First-principles data

FePt6Al intermetallic (space group P4/mmm) by r2SCAN meta-GGA -> DOS at the Fermi level 0.67 per eV per atom
HfFeIn5 intermetallic (space group P4/mmm) by r2SCAN meta-GGA -> DOS at the Fermi level 0.41 per eV per atom